Calculated properties

## Zr-Cu-Zn compound Zr3CuZn8 in No. 160
r²SCAN results
4d orbital population per Zr atom (occupied states): 3.6
occupied Zr 4d band centre relative to E_F: -1.85 eV
3d orbital population per Cu atom (occupied states): 9.8
occupied Cu 3d band centre relative to E_F: -3.13 eV
3d orbital population per Zn atom (occupied states): 9.9
occupied Zn 3d band centre relative to E_F: -7.66 eV

## Cs3Zn2CoF9 in R-3m
r²SCAN+U results
5p orbital population per Cs atom (occupied states): 6.0
occupied Cs 5p band center relative to the valence band maximum: -6.38 eV
3d orbital population per Zn atom (occupied states): 10
occupied Zn 3d band center relative to the valence band maximum: -4.58 eV
3d orbital population per Co atom (occupied states): 7.2
occupied Co 3d band center relative to the valence band maximum: -2.15 eV